Computed values

With r2SCAN+rVV10, we obtain for C6H16N2O10Te2V2 [P-1] an elastic stiffness constant C24 of -7.7 GPa, an elastic stiffness constant C25 of 2.3 GPa, an elastic stiffness constant C26 of 7.2 GPa, an elastic stiffness constant C34 of -2.1 GPa, an elastic stiffness constant C35 of -4.7 GPa and an elastic stiffness constant C36 of 2.2 GPa. Calculations on La4Ni2C5 [Pmm2] with r²SCAN yield an elastic stiffness constant C11 of 176 GPa, an elastic stiffness constant C12 of 78.2 GPa, an elastic stiffness constant C13 of 71.6 GPa, an elastic stiffness constant C22 of 152 GPa, an elastic stiffness constant C23 of 53.7 GPa and an elastic stiffness constant C33 of 214 GPa. Calculations on MgCoGa4 [Pmma] with r²SCAN yield an elastic stiffness constant C44 of 41.7 GPa, an elastic stiffness constant C55 of 50.6 GPa and an elastic stiffness constant C66 of 54.7 GPa. With r²SCAN, we obtain for NiPd4Cu4 [I4/mmm] an elastic stiffness constant C11 of 283 GPa, an elastic stiffness constant C12 of 90.3 GPa, an elastic stiffness constant C13 of 146 GPa, an elastic stiffness constant C33 of 227 GPa, an elastic stiffness constant C44 of 85.5 GPa and an elastic stiffness constant C66 of 27.2 GPa. With r2SCAN+rVV10, we obtain for C6H7NS [Pc] an elastic stiffness constant C44 of 7.1 GPa, an elastic stiffness constant C55 of 8.6 GPa, an elastic stiffness constant C66 of 4.6 GPa, an elastic stiffness constant C15 of 13.6 GPa, an elastic stiffness constant C25 of 6.0 GPa and an elastic stiffness constant C35 of 3.5 GPa. With r2SCAN+rVV10, we obtain for telluronevskite (Bi3TeSe2) [P-3m1] an elastic stiffness constant C11 of 78.6 GPa, an elastic stiffness constant C12 of 25.8 GPa, an elastic stiffness constant C13 of 24.3 GPa, an elastic stiffness constant C33 of 37.1 GPa, an elastic stiffness constant C44 of 23.7 GPa and an elastic stiffness constant C14 of 12.9 GPa. With r2SCAN+U, we obtain for AlMoO3 [P21/m] an elastic stiffness constant C44 of 58.3 GPa, an elastic stiffness constant C55 of 74.2 GPa, an elastic stiffness constant C66 of 69.6 GPa, an elastic stiffness constant C15 of 11.6 GPa, an elastic stiffness constant C25 of 17.9 GPa and an elastic stiffness constant C35 of 70.8 GPa. Calculations on TiPt9In2 [P4/mmm] with r²SCAN yield an elastic stiffness constant C11 of 316 GPa, an elastic stiffness constant C12 of 188 GPa, an elastic stiffness constant C13 of 187 GPa, an elastic stiffness constant C33 of 309 GPa, an elastic stiffness constant C44 of 93.1 GPa and an elastic stiffness constant C66 of 101 GPa. With r²SCAN, we obtain for Y2Sc3Ru2 [C2/m] an elastic stiffness constant C44 of 40.7 GPa, an elastic stiffness constant C55 of 24.5 GPa, an elastic stiffness constant C66 of 35.3 GPa, an elastic stiffness constant C15 of 0.6 GPa, an elastic stiffness constant C25 of -4.9 GPa and an elastic stiffness constant C35 of 8.2 GPa. Calculations on TlNbOBr4 [C2] with r2SCAN+rVV10 and r2SCAN yield an elastic stiffness constant C44 of 16.8 GPa, an elastic stiffness constant C55 of 11.4 GPa, an elastic stiffness constant C66 of 12.0 GPa, an elastic stiffness constant C15 of -3.0 GPa, an elastic stiffness constant C25 of -1.6 GPa and an elastic stiffness constant C35 of -2.8 GPa. With r2SCAN+rVV10, we obtain for NiPd3Se8 [C2/m] an elastic stiffness constant C11 of 57.4 GPa, an elastic stiffness constant C12 of 39.7 GPa, an elastic stiffness constant C13 of 38.7 GPa, an elastic stiffness constant C22 of 157 GPa, an elastic stiffness constant C23 of 58.6 GPa and an elastic stiffness constant C33 of 156 GPa. Calculations on nickel metasilicate [C2/c] with r2SCAN+U yield an elastic stiffness constant C46 of -5.8 GPa. With r²SCAN, we obtain for Sr3CaRh [C2/m] an elastic stiffness constant C46 of 0.9 GPa. With r²SCAN, we obtain for Pt2AuZn4 [Cmmm] an elastic stiffness constant C11 of 241 GPa, an elastic stiffness constant C12 of 118 GPa, an elastic stiffness constant C13 of 122 GPa, an elastic stiffness constant C22 of 249 GPa, an elastic stiffness constant C23 of 64.7 GPa and an elastic stiffness constant C33 of 224 GPa. Calculations on NbMoGe4 [C2/m] with r²SCAN yield an elastic stiffness constant C11 of 357 GPa, an elastic stiffness constant C12 of 91.9 GPa, an elastic stiffness constant C13 of 55.8 GPa, an elastic stiffness constant C22 of 267 GPa, an elastic stiffness constant C23 of 124 GPa and an elastic stiffness constant C33 of 301 GPa. Calculations on Mn3Al4 [C2/m] with r²SCAN yield an elastic stiffness constant C11 of 201 GPa, an elastic stiffness constant C12 of 26.9 GPa, an elastic stiffness constant C13 of 58.2 GPa, an elastic stiffness constant C22 of 135 GPa, an elastic stiffness constant C23 of 32.8 GPa and an elastic stiffness constant C33 of 107 GPa. Calculations on SrLaAuSe3 [Cmcm] with r2SCAN+rVV10 yield an elastic stiffness constant C44 of 1.4 GPa, an elastic stiffness constant C55 of 25.7 GPa and an elastic stiffness constant C66 of 32.6 GPa. With r2SCAN+rVV10, we obtain for SrSbAs [P21/m] an elastic stiffness constant C11 of 80.3 GPa, an elastic stiffness constant C12 of 36.4 GPa, an elastic stiffness constant C13 of 28.3 GPa, an elastic stiffness constant C22 of 90.8 GPa, an elastic stiffness constant C23 of 10.3 GPa and an elastic stiffness constant C33 of 68.3 GPa. Calculations on stannite-type Cu2MnGeSe4 with r²SCAN yield an elastic stiffness constant C11 of 85.3 GPa, an elastic stiffness constant C12 of 57.6 GPa, an elastic stiffness constant C13 of 53.2 GPa, an elastic stiffness constant C33 of 82.9 GPa, an elastic stiffness constant C44 of 33.2 GPa and an elastic stiffness constant C66 of 35.6 GPa. With r²SCAN, we obtain for CoRu3 [Pmmn] an elastic stiffness constant C11 of 567 GPa, an elastic stiffness constant C12 of 165 GPa, an elastic stiffness constant C13 of 163 GPa, an elastic stiffness constant C22 of 509 GPa, an elastic stiffness constant C23 of 195 GPa and an elastic stiffness constant C33 of 502 GPa. Calculations on Hg5I2 [C2/m] with r2SCAN+rVV10 yield an elastic stiffness constant C44 of 7.9 GPa, an elastic stiffness constant C55 of 8.1 GPa, an elastic stiffness constant C66 of 7.5 GPa, an elastic stiffness constant C15 of 2.7 GPa, an elastic stiffness constant C25 of -0.3 GPa and an elastic stiffness constant C35 of -1.1 GPa. Calculations on Ag6AuF12 [P-1] with r²SCAN yield an elastic stiffness constant C24 of -2.9 GPa, an elastic stiffness constant C25 of 2.9 GPa, an elastic stiffness constant C26 of 2.8 GPa, an elastic stiffness constant C34 of 4.0 GPa and an elastic stiffness constant C35 of -0.1 GPa. Calculations on C12H21N2NaS [P-1] with r2SCAN+rVV10 yield an elastic stiffness constant C11 of 23.8 GPa, an elastic stiffness constant C12 of 6.3 GPa, an elastic stiffness constant C13 of 8.2 GPa, an elastic stiffness constant C22 of 18.6 GPa, an elastic stiffness constant C23 of 7.6 GPa and an elastic stiffness constant C33 of 17.8 GPa. Calculations on Cr5Se8 [C2/m] with r²SCAN yield an elastic stiffness constant C46 of -3.4 GPa. With r2SCAN+rVV10, we obtain for Sr2P [Cmce] (remark: elastically unstable) an elastic stiffness constant C44 of -1.5 GPa, an elastic stiffness constant C55 of 4.1 GPa and an elastic stiffness constant C66 of 17.3 GPa. Calculations on Pt7BiSb2 [I4/mmm] with r²SCAN yield an elastic stiffness constant C11 of 217 GPa, an elastic stiffness constant C12 of 175 GPa, an elastic stiffness constant C13 of 138 GPa, an elastic stiffness constant C33 of 220 GPa, an elastic stiffness constant C44 of 12.5 GPa and an elastic stiffness constant C66 of 112 GPa. Calculations on ScAg3 [Pmmn] with r²SCAN yield an elastic stiffness constant C44 of 38.2 GPa, an elastic stiffness constant C55 of 30.0 GPa and an elastic stiffness constant C66 of 27.4 GPa. With r²SCAN, we obtain for Ca2Ni4As3P [P-4m2] an elastic stiffness constant C11 of 165 GPa, an elastic stiffness constant C12 of 72.9 GPa, an elastic stiffness constant C13 of 89.9 GPa, an elastic stiffness constant C33 of 179 GPa, an elastic stiffness constant C44 of 47.1 GPa and an elastic stiffness constant C66 of 32.7 GPa. Calculations on Ir7Zn5B3 [Pmma] with r²SCAN yield an elastic stiffness constant C11 of 367 GPa, an elastic stiffness constant C12 of 154 GPa, an elastic stiffness constant C13 of 187 GPa, an elastic stiffness constant C22 of 464 GPa, an elastic stiffness constant C23 of 151 GPa and an elastic stiffness constant C33 of 363 GPa. With r2SCAN+U, we obtain for titanium monoxide [P1] an elastic stiffness constant C24 of 7.9 GPa, an elastic stiffness constant C25 of -1.9 GPa, an elastic stiffness constant C26 of 20.5 GPa, an elastic stiffness constant C34 of -9.6 GPa, an elastic stiffness constant C35 of 5.9 GPa and an elastic stiffness constant C36 of 6.7 GPa. With r²SCAN, we obtain for Ti2ZnAl3 [Cmmm] an elastic stiffness constant C11 of 209 GPa, an elastic stiffness constant C12 of 65.1 GPa, an elastic stiffness constant C13 of 76.2 GPa, an elastic stiffness constant C22 of 214 GPa, an elastic stiffness constant C23 of 73.8 GPa and an elastic stiffness constant C33 of 198 GPa. Calculations on Heusler LuCu2In with r²SCAN yield an elastic stiffness constant C11 of 144 GPa, an elastic stiffness constant C12 of 81.7 GPa and an elastic stiffness constant C44 of 63.0 GPa.